Simulation summary

r2SCAN + SOC gives conduction electrons in Ti2Y2O7 (No. 12) (remark: The electrons are so heavy that they may hop rather than move in bands, which the calculation assumes) a maximum power factor per unit relaxation time (PF/τ) at 300 K of 13 ×10¹⁰ W/(m K² s), a maximum power factor per unit relaxation time (PF/τ) at 600 K of 12 ×10¹⁰ W/(m K² s) and a maximum power factor per unit relaxation time (PF/τ) at 900 K of 9.6 ×10¹⁰ W/(m K² s).